Calculated properties

| crystal | symmetry | functional | electrons per atom (filled shells, Te 5p) | band centre from the valence band top (filled shells, Te 5p) [eV] | electrons per atom (filled shells, Se 4p) | band centre from the valence band top (filled shells, Se 4p) [eV] |
|---|---|---|---|---|---|---|
| K2PdTeSe | Imm2, #44 | r²SCAN+rVV10 | 4.7 | -1.97 | 4.9 | -1.98 |